Calculated properties

Th$_{2}$CN [R-3m, no. 166] by r2SCAN → cell volume (hexagonal axes) 220.9 Å³, number of atoms in the cell 12
Y$_{2}$FeNi [I4$_{1}$md, no. 109] by r2SCAN → cell volume V (16 atoms) 340.5 Å³, volume per atom 21.28 Å³
FeCoPdNi [Pmmm, no. 47] by vdW-DF-cx → conventional cell volume (4 atoms) 47.37 Å³
rock-salt AgCl by PBE+D3 → unit cell volume 168.8 Å³, number of atoms in the cell 8
KCuZrS$_{3}$ [Cmcm, no. 63] by LDA → unit-cell volume 475.2 Å³, number of atoms in the cell 24
Zn6SnO8 [Fm-3m] by r2SCAN → cell volume (60 atoms) 638.6 Å³
TiMo$_{2}$C$_{2}$ [P-3m1, no. 164] by r2SCAN → cell volume V (Z = 1) 57.15 Å³
InWN$_{3}$ [P2$_{1}$/m, no. 11] by PBEsol → cell volume V (Z = 2) 152.4 Å³
Nb2InC [R3m] by r2SCAN → unit cell volume (hexagonal axes, 12 atoms) 189.4 Å³, volume per atom 15.78 Å³
CdZnTe$_{2}$ [Pmn2$_{1}$, no. 31] by Stillinger-Weber (force field) → unit cell volume 248.3 Å³, number of formula units Z 2
melilite-type Ca$_{2}$ZnGe$_{2}$O$_{7}$ by r2SCAN → cell volume (Z = 2) 326.6 Å³
NaAlTe$_{2}$ [P-3m1, no. 164] by HSE06 → conventional cell volume 107.4 Å³, number of formula units Z 1, volume per atom 26.85 Å³
Mg2ZnCdHf2O8 [Imm2] by SevenNet-l3i5 (machine-learned potential) → cell volume V 352.9 Å³, number of formula units Z 2
RbCaCl3 [P4/mbm] by PET-OMat-S (machine-learned potential) → volume of the conventional unit cell 312.1 Å³, number of formula units Z 2
LiAlO$_{2}$ [P6$_{3}$/mmc, no. 194] by WC → unit cell volume 79.72 Å³, number of atoms in the cell 8, volume per atom 9.964 Å³
Ca$_{2}$NBr [R-3m, no. 166] by r2SCAN → volume of the unit cell (hexagonal axes, 12 atoms) 244.2 Å³
TiSn24Ge7O40 [P1] by HSEsol → conventional cell volume 1151 Å³, number of formula units Z 1, volume per atom 15.98 Å³
TaAg [Cmme] by r2SCAN → unit-cell volume 141.0 Å³, number of atoms in the cell 8
WMoS$_{2}$Se$_{2}$ [P3m1, no. 156] by LDA → volume of the unit cell 109.5 Å³, number of formula units Z 1
ZnTlF$_{3}$ [Pm-3m, no. 221] by r2SCAN → unit-cell volume 69.98 Å³, number of atoms in the cell 5
Ba$_{2}$Os$_{2}$O$_{7}$ [Fd-3m, no. 227] by r2SCAN → unit cell volume (Z = 8) 1233 Å³, volume per atom 14.01 Å³
Cu$_{3}$SbSe$_{4}$ [I-42m, no. 121] by PET-OMAD-S (machine-learned potential) → conventional cell volume (Z = 2) 353.9 Å³
B2 IrAl [Pm-3m] by PBE → volume of the conventional unit cell 27.42 Å³, number of atoms in the cell 2
Pt$_{2}$Ge$_{3}$Se$_{5}$ [R-3m, no. 166] by PBEsol → cell volume (hexagonal axes) 583.2 Å³, number of atoms in the cell 30
LaRh [Cmcm] by BEEF-vdW → unit cell volume 195.3 Å³, number of formula units Z 4
SrCrHO$_{2}$ [P4/mmm, no. 123] by r2SCAN → conventional cell volume 54.80 Å³, number of formula units Z 1, volume per atom 10.96 Å³
K$_{2}$O [Imma, no. 74] by HSE06 → cell volume V 525.8 Å³, number of formula units Z 4
CuPO$_{3}$F [P2$_{1}$/c, no. 14] by r2SCAN+U → volume of the conventional unit cell 321.8 Å³, number of atoms in the cell 24
omega-phase Ti by GFN1-xTB (tight binding) → unit cell volume 54.64 Å³, number of atoms in the cell 3
Ti$_{3}$Nb$_{2}$O$_{10}$ [P4$_{2}$/mnm, no. 136] by r2SCAN+U → cell volume 335.4 Å³, number of atoms in the cell 30, volume per atom 11.18 Å³
ZrPdPtSi2 [I-4m2] by LDA → volume of the unit cell 153.7 Å³, number of atoms in the cell 10
BaPbAl$_{4}$O$_{2}$(BO$_{3}$)$_{4}$ [P2$_{1}$/m, no. 11] by r2SCAN → unit cell volume 603.8 Å³, number of atoms in the cell 48